We ran DFT (r2SCAN) on La₃Pd₃Pt in Imm2, no. 44 and found that its reflectance (450 nm) is 48 %, its reflectance (550 nm) is 48 %, its reflectance (633 nm) is 47 % and its reflectance (650 nm) is 46 %. When Ti₂AuAl₂ in P4/mbm, no. 127 is calculated with DFT (r2SCAN), the reflectance (450 nm) is 52 %, the reflectance (550 nm) is 51 %, the reflectance (633 nm) is 53 % and the reflectance (650 nm) is 53 %. We ran DFT (r2SCAN) on LaZrTaIr2 in I-4m2 and found that its reflectance (450 nm) is 43 %, its reflectance (550 nm) is 50 %, its reflectance (633 nm) is 52 % and its reflectance (650 nm) is 52 %. We ran r2SCAN+rVV10 on NiPt₂Se₆ in C2/m, no. 12 and found that its reflectance (450 nm) is 49 %, its reflectance (550 nm) is 45 %, its reflectance (633 nm) is 46 % and its reflectance (650 nm) is 46 %. We ran DFT (r2SCAN) on CaCu₄Au₈ in I4/mmm, no. 139 and found that its reflectance (450 nm) is 52 %, its reflectance (550 nm) is 61 %, its reflectance (633 nm) is 73 % and its reflectance (650 nm) is 75 %. We ran DFT (r2SCAN) on Ag3O4 in P21/c and found that its reflectance (450 nm) is 48 %, its reflectance (550 nm) is 39 %, its reflectance (633 nm) is 39 % and its reflectance (650 nm) is 39 %. When ZnInGa5 in P4/mmm is calculated with DFT (r2SCAN), the reflectance (450 nm) is 85 %, the reflectance (550 nm) is 87 %, the reflectance (633 nm) is 88 % and the reflectance (650 nm) is 88 %. We ran DFT (r2SCAN) on La2Rh2Al in Immm and found that its reflectance (450 nm) is 50 %, its reflectance (550 nm) is 47 %, its reflectance (633 nm) is 48 % and its reflectance (650 nm) is 49 %. We ran DFT (r2SCAN) on ZnMn₂Se₄ in Fd3̄m, no. 227 and found that its reflectance (450 nm) is 26 %, its reflectance (550 nm) is 21 %, its reflectance (633 nm) is 25 % and its reflectance (650 nm) is 24 %. We ran DFT (r2SCAN) on Hf2NiZnN in P4/nmm and found that its reflectance (450 nm) is 48 %, its reflectance (550 nm) is 59 %, its reflectance (633 nm) is 59 % and its reflectance (650 nm) is 59 %. When Nb₁₃Ru₃ in Amm2, no. 38 is calculated with DFT (r2SCAN), the reflectance (450 nm) is 60 %, the reflectance (550 nm) is 64 %, the reflectance (633 nm) is 66 % and the reflectance (650 nm) is 66 %. When YPdGa₂ in Cmcm, no. 63 is calculated with DFT (r2SCAN), the reflectance (450 nm) is 48 %, the reflectance (550 nm) is 52 %, the reflectance (633 nm) is 54 % and the reflectance (650 nm) is 54 %. When Y₄Au₃Si in Pmm2, no. 25 is calculated with DFT (r2SCAN), the reflectance (450 nm) is 45 %, the reflectance (550 nm) is 49 %, the reflectance (633 nm) is 55 % and the reflectance (650 nm) is 56 %. We ran DFT (r2SCAN) on Pt₂NiIn in I4/mmm, no. 139 and found that its reflectance (450 nm) is 59 %, its reflectance (550 nm) is 59 %, its reflectance (633 nm) is 58 % and its reflectance (650 nm) is 58 %. When Ti₆BiN in R3̄m, no. 166 is calculated with DFT (r2SCAN), the reflectance (450 nm) is 56 %, the reflectance (550 nm) is 60 %, the reflectance (633 nm) is 58 % and the reflectance (650 nm) is 57 %. When Sc5Pd4Cu in P4/mmm is calculated with DFT (r2SCAN), the reflectance (450 nm) is 22 %, the reflectance (550 nm) is 38 %, the reflectance (633 nm) is 57 % and the reflectance (650 nm) is 61 %. When YPd₂Au₈ in C2/m, no. 12 is calculated with DFT (r2SCAN), the reflectance (450 nm) is 49 %, the reflectance (550 nm) is 55 %, the reflectance (633 nm) is 60 % and the reflectance (650 nm) is 60 %. We ran DFT (r2SCAN) on V₂PdC in P6₃/mmc, no. 194 and found that its reflectance (450 nm) is 58 %, its reflectance (550 nm) is 63 %, its reflectance (633 nm) is 65 % and its reflectance (650 nm) is 66 %. We ran DFT (r2SCAN) on ScCuZn₃ in P2₁/m, no. 11 and found that its reflectance (450 nm) is 46 %, its reflectance (550 nm) is 54 %, its reflectance (633 nm) is 61 % and its reflectance (650 nm) is 63 %. We ran DFT (r2SCAN) on Ba₂YbReO₆ in Fm3̄m, no. 225 and found that its reflectance (450 nm) is 13 %, its reflectance (550 nm) is 10 %, its reflectance (633 nm) is 6 % and its reflectance (650 nm) is 6 %. When AgCu₃Co₄O₁₂ in Im3̄, no. 204 is calculated with r2SCAN+U, the reflectance (450 nm) is 40 %, the reflectance (550 nm) is 36 %, the reflectance (633 nm) is 31 % and the reflectance (650 nm) is 31 %. We ran r2SCAN+rVV10 on Ba₅Au₂N₂ in C2/m, no. 12 and found that its reflectance (450 nm) is 28 %, its reflectance (550 nm) is 30 %, its reflectance (633 nm) is 35 % and its reflectance (650 nm) is 35 %. We ran DFT (r2SCAN) on Sr₂RhSi₃ in Fmmm, no. 69 and found that its reflectance (450 nm) is 37 %, its reflectance (550 nm) is 38 %, its reflectance (633 nm) is 49 % and its reflectance (650 nm) is 50 %. When LaCeSi in I4/mmm, no. 139 is calculated with DFT (r2SCAN), the reflectance (450 nm) is 51 %, the reflectance (550 nm) is 54 %, the reflectance (633 nm) is 53 % and the reflectance (650 nm) is 54 %. When Ba₃Sn₂N₂ in P2₁/m, no. 11 is calculated with r2SCAN+rVV10, the reflectance (450 nm) is 33 %, the reflectance (550 nm) is 32 %, the reflectance (633 nm) is 35 % and the reflectance (650 nm) is 34 %. When Sc₂Zr in Cmcm, no. 63 is calculated with DFT (r2SCAN), the reflectance (450 nm) is 58 %, the reflectance (550 nm) is 56 %, the reflectance (633 nm) is 58 % and the reflectance (650 nm) is 57 %. When Sc2Ni3RhSi4 in P-4m2 is calculated with DFT (r2SCAN), the reflectance (450 nm) is 48 %, the reflectance (550 nm) is 47 %, the reflectance (633 nm) is 49 % and the reflectance (650 nm) is 50 %. We ran DFT (r2SCAN) on Rh₃As₂ in P4̄m2, no. 115 and found that its reflectance (450 nm) is 54 %, its reflectance (550 nm) is 54 %, its reflectance (633 nm) is 53 % and its reflectance (650 nm) is 52 %. We ran DFT (r2SCAN) on LaFe2Ga2C in P4/mmm and found that its reflectance (450 nm) is 51 %, its reflectance (550 nm) is 49 %, its reflectance (633 nm) is 52 % and its reflectance (650 nm) is 52 %. We ran DFT (r2SCAN) on ordered W₀.₇₅Mo₀.₂₅ in P2/m, no. 10 and found that its reflectance (450 nm) is 53 %, its reflectance (550 nm) is 57 %, its reflectance (633 nm) is 56 % and its reflectance (650 nm) is 56 %. When Au2AsP2 in C2/m is calculated with DFT (r2SCAN), the reflectance (450 nm) is 46 %, the reflectance (550 nm) is 47 %, the reflectance (633 nm) is 46 % and the reflectance (650 nm) is 47 %. We ran DFT (r2SCAN) on RbOsIrP₂ in I4̄m2, no. 119 and found that its reflectance (450 nm) is 42 %, its reflectance (550 nm) is 38 %, its reflectance (633 nm) is 39 % and its reflectance (650 nm) is 38 %.